formula & symmetry & method & directionally averaged hole effective mass (harmonic mean) [mₑ] & highest zone-center phonon frequency of the computed cell [cm^-1] & energy relative to the composition-weighted average of CdHgS₂ and ZnHgS₂ in their I-42d forms [meV per atom] \\
\hline
ZnCdHg₂S₄ & I-4 & r2SCAN & 0.232 & 298.9 & 2.550 \\